DFT results

With DFT-r2SCAN, we obtain for InZn5Ag7 (space group #44) a states at the Fermi level of 0.26 per eV per atom.
With HSE06 + SOC, we obtain for holes in the valence band of CaSr2BN3 (space group #123) a Seebeck coefficient at 900 K (doping 1e+18 per cm³) of 700 μV/K, a Seebeck coefficient at 900 K (doping 1e+19 per cm³) of 502 μV/K, a Seebeck coefficient at 900 K (doping 1e+20 per cm³) of 304 μV/K and a Seebeck coefficient at 900 K (doping 1e+21 per cm³) of 113 μV/K.
With DFT-r2SCAN, we obtain for CuLa4O7 (space group #12) (remark: without LO-TO splitting) a top optical phonon of 525 cm⁻¹.
With r²SCAN+rVV10, we obtain for Dy2SmRb3Se6 (space group #12) (remark: 4f levels left out) an energy above hull of 1 meV/atom and a density of 5.48 g/cm³.
With DFT-r2SCAN, we obtain for a Ga3Cu gate electrode on a-Al2O3 (remark: a learned potential made the glass; this method failed a lab check: effective work function on HfO₂) an effective work function of 3.86 eV.
With r²SCAN+rVV10, we obtain for C6H5FN2O4 (space group #7) an energy of formation of -0.61 eV per atom.
With rev-vdW-DF2, we obtain for Fe2Se3O9 (space group #176) a spin moment of Fe of 3.62 μB.
Calculations on ordered MnSb0.5As0.5 (space group #187) with DFT-r2SCAN yield a width of hyperbolic range of 0.00 eV and a mean interband ε2 from 800 to 2500 nm of 41.
Calculations on Ga5In2As5Sb2 (space group #160) (under an applied pressure of 2 GPa) with DFT-r2SCAN yield a volume of 25.3 Å³ per atom.
With DFT-r2SCAN, we obtain for Ca2Pt7ZnP3 (space group I-4m2) a nearest neighbours (Pt–P) of 2.28 Å, a nearest neighbours (Pt–Pt) of 2.80 Å, a nearest neighbours (Pt–Zn) of 2.80 Å and a nearest neighbours (Ca–P) of 3.04 Å.
With DFT-r2SCAN, we obtain for Ga3CuNi5 (space group #193) a colour CIELAB (L*) of 75, a colour CIELAB (a*) of 4, a colour CIELAB (b*) of 10 and a colour CIELAB (C*) of 11.
Calculations on trigonal Si3N4(10-10) covered by orthorhombic Ag2BaSnSe4(100) with r²SCAN+rVV10 yield a work of separation of 1.28 J/m², a shortest distance across of 2.14 Å and an interface dipole of -1.10 eV.